Computed values

Compound	Space group	Theory	Calculated Eg [eV]	lab value
cubic NaYOsH6	F-43m	HSE06	4.1	-
CsCuVSe3	Cmc21	r²SCAN	0.5	-
MgCo3B2	P6/mmm	PBE	0.0	-
antifluorite Rb2Te	-	GW (G0W0 from PBE)	3.4	Rb2Te (phase not stated): band gap = 3.3 eV